DFT results

Task: estimate the DFT (r2SCAN) result for antiperovskite ZnNi3N.
Answer: net moment 0.00 μB/formula unit

Task: estimate the DFT (r2SCAN) result for the niobium cobalt gallium antimonide Nb2Co2GaSb (R3m).
Answer: net moment 0.00 μB/formula unit

Task: estimate the hybrid DFT (HSE06) result for the lithium magnesium indium sulfide LiMg14InS16 (I4/mmm).
Answer: net moment 0.00 μB/formula unit

Task: estimate the r2SCAN+rVV10 result for the barium magnesium selenide BaMg2Se3 (Immm).
Answer: net moment 0.00 μB/formula unit

Task: estimate the DFT (r2SCAN) result for the strontium manganese palladium germanide Sr2MnPd4Ge3 (P-4m2).
Answer: net moment 0.00 μB/formula unit

Q: What does PBE+U give for the cesium manganese titanium fluoride CsMnTiF6 (Imma) (remark: another spin order may be lower)?
A: The net moment is 4.00 μB/formula unit.

Q: What does r2SCAN+U give for the strontium iron americium oxide SrFe4Am3O12 (Pm)?
A: The net moment is 17.0 μB/formula unit.

Task: estimate the DFT (r2SCAN) result for intermetallic Mn3Os (I4mm).
Answer: net moment 0.00 μB/formula unit